We ran r2SCAN+U+rVV10 on the (101) surface of Rb2CoCl4 in Pnma (ending in 2 Cl over Rb) and found that its outer atoms move out from slab middle (Cl) is 0.00 Å. We ran r²SCAN on the (100) surface of YRhGe2 in Immm (ending in YRhGe2 over YRhGe2) and found that its outer atoms move out from slab middle (Rh) is -0.09 Å. We ran r²SCAN on the (110) surface of titania-II in Pbcn, No. 60 (outermost layer O, subsurface Ti) and found that its outer atoms move out from slab middle (O) is 0.32 Å. When the (111) surface of PdAl2 in Fm-3m, No. 225 (outermost layer Al, subsurface Pd) is calculated with r²SCAN, the outer atoms move out from slab middle (Al) is -0.34 Å. When the (010) surface of wurtz-stannite AgCd2GaS4 (outermost layer Cd2S2, subsurface GaS) is calculated with r²SCAN, the outer atoms move out from slab middle (S) is 0.16 Å and the outer atoms move out from slab middle (Cd) is -0.63 Å. When the (10-14) surface of Sc2MgO in R-3m, No. 166 (outermost layer Sc, subsurface MgO) is calculated with r²SCAN, the outer atoms move out from slab middle (Sc) is -0.14 Å. When the (001) surface of Mn2Si(P2O7)2 in C2/c, No. 15 (outermost layer O, subsurface O and P) is calculated with r2SCAN+U, the outer atoms move out from slab middle (O) is -0.08 Å. When the (001) surface of LiPrGe2 in Pnma, No. 62 (outermost layer Ge, subsurface Pr) is calculated with r²SCAN, the outer atoms move out from slab middle (Ge) is -0.04 Å. We ran r²SCAN on the (100) surface of Cu2SiSe3 in Cmc21, No. 36 (outermost layer CuSe, subsurface SiSe) and found that its outer atoms move out from slab middle (Cu) is -0.64 Å and its outer atoms move out from slab middle (Se) is 0.07 Å. When the (201) surface of Y2Pt2In in P4/mbm, No. 127 (outermost layer Pt, subsurface Y) is calculated with r²SCAN, the outer atoms move out from slab middle (Pt) is -0.25 Å. When the (100) surface of WO3 in Pm-3m (ending in half a plane of O over WO2) is calculated with r²SCAN, the outer atoms move out from slab middle (O) is 0.29 Å. We ran r²SCAN on the (101) surface of NdMnPO in P4/nmm (ending in P over MnO) and found that its outer atoms move out from slab middle (P) is -0.10 Å. We ran r²SCAN on the (01-12) surface of GdCuO2 in R-3m, No. 166 (outermost layer O, subsurface GdCu) and found that its outer atoms move out from slab middle (O) is -0.17 Å. When the (001) surface of Y3Ir in Pnma, No. 62 (outermost layer 2 Y, subsurface Y) is calculated with r²SCAN, the outer atoms move out from slab middle (Y) is -0.06 Å. We ran r²SCAN on the (10-11) surface of La2Rh3Ir in R-3m, No. 166 (outermost layer a half layer of Rh, subsurface La) and found that its outer atoms move out from slab middle (Rh) is -0.12 Å. We ran r²SCAN on the (001) surface of BaNi2P2 in I4/mmm (ending in half a plane of Ba over P) and found that its outer atoms move out from slab middle (Ba) is -0.35 Å. When the (100) surface of BaDy2S4 in Pnma (ending in Ba over S) is calculated with r2SCAN+rVV10, the outer atoms move out from slab middle (Ba) is -0.30 Å. When the (011) surface of RbH2PO3 in P21/c (ending in H over H2O4) is calculated with r²SCAN, the outer atoms move out from slab middle (H) is 0.36 Å. We ran r²SCAN on the (001) surface of YMg2Pd in Cmcm, No. 63 (outermost layer Mg, subsurface YPd) and found that its outer atoms move out from slab middle (Mg) is -0.09 Å. When the (101) surface of hafnium disulphide in P21/m, No. 11 (outermost layer S, subsurface S and Hf) is calculated with r²SCAN, the outer atoms move out from slab middle (S) is -0.01 Å. When the (10-10) surface of Mg2ZnO3 in P-3m1 (ending in O (out of MgO) over Mg (out of MgO) and ZnO) is calculated with r²SCAN, the outer atoms move out from slab middle (O) is -0.32 Å. When the (011) surface of silver tellurite in P21/c, No. 14 (outermost layer O, subsurface Te) is calculated with r²SCAN, the outer atoms move out from slab middle (O) is -2.05 Å. When the (021) surface of SrW2O6 in C2/m, No. 12 (outermost layer O, subsurface O and W) is calculated with r2SCAN+U, the outer atoms move out from slab middle (O) is -0.19 Å. When the (110) surface of calcium acetylide in I4/mmm, No. 139 (outermost layer CaC2, subsurface CaC2) is calculated with r²SCAN, the outer atoms move out from slab middle (C) is 0.03 Å and the outer atoms move out from slab middle (Ca) is -0.07 Å. We ran r2SCAN+rVV10 on the (101) surface of Eu4As2O in I4/mmm, No. 139 (outermost layer a half layer of EuO, subsurface Eu) and found that its outer atoms move out from slab middle (Eu) is 0.12 Å and its outer atoms move out from slab middle (O) is -0.14 Å. We ran r²SCAN on the (111) surface of Pt2PdSn in P4/mmm, No. 123 (outermost layer Pt2PdSn, subsurface Pt2PdSn) and found that its outer atoms move out from slab middle (Pt) is -0.07 Å, its outer atoms move out from slab middle (Sn) is 0.08 Å and its outer atoms move out from slab middle (Pd) is 0.03 Å. We ran r²SCAN on the (001) surface of SmMg2H7 in P41212, No. 92 (outermost layer H, subsurface a half layer of H, Mg and SmH3) and found that its outer atoms move out from slab middle (H) is -0.15 Å. We ran r²SCAN on the (101) surface of BaIr2B2 in I4/mmm, No. 139 (outermost layer B, subsurface Ir) and found that its outer atoms move out from slab middle (B) is 0.02 Å. We ran r²SCAN on the (10-11) surface of hcp nickel in P63/mmc, No. 194 (outermost layer Ni, subsurface Ni) and found that its outer atoms move out from slab middle (Ni) is -0.05 Å. When the (10-1) surface of K3BS3 in P21/c, No. 14 (outermost layer K, subsurface KS) is calculated with r2SCAN+rVV10, the outer atoms move out from slab middle (K) is -0.10 Å. We ran r²SCAN on the (111) surface of NaCl-type yttrium arsenide (outermost layer a half layer of Y, subsurface As) and found that its outer atoms move out from slab middle (Y) is -0.46 Å. We ran r2SCAN+rVV10 on the (101) surface of K2NaGaP2 in Ibam, No. 72 (outermost layer P, subsurface K2NaGa) and found that its outer atoms move out from slab middle (P) is -0.11 Å.